Simulation summary

| compound | symmetry | functional | remark | average electron effective mass [m0] |
|---|---|---|---|---|
| monoclinic AlNbO4 | - | r2SCAN meta-GGA | - | 1.50 |
| Mg2I3Br | C2/m, #12 | r²SCAN+rVV10 | - | 0.46 |
| double perovskite Cs2NaScCl6 | - | r²SCAN+rVV10 | - | 4.10 |
| CuRuO3F | P-1, #2 | r2SCAN meta-GGA | - | 1.40 |
| LiLuC2O6 | R-3 | GGA-PBEsol | - | 1.01 |
| BaInMoF6 | P-3, #147 | r²SCAN+U | - | 0.79 |
| AcCuIO6 | C2, #5 | r2SCAN meta-GGA | - | 6.70 |
| Li3Ca2US6 | C2/m, #12 | r2SCAN meta-GGA | - | 6.90 |
| SiI3 | R-3 | r²SCAN+rVV10 | - | 1.10 |
| Ba2Ti3S8 | C2/m | r²SCAN+rVV10 | - | 1.70 |
| C12H9NOS2 | P21/c | DFT-LDA | doubtful: the result may have an error that comes from the set-up or the analysis | 5.82 |
| MgCrVO4 | Imma, #74 | r²SCAN+U | - | 5.60 |